Calculated properties

Crystal	Theory	Work of separation [J/m²]	Shortest distance across [Å]	Interface dipole [eV]
cubic CaS(100) on top of cubic SrF2(110)	r²SCAN+rVV10	0.895	2.48	1.97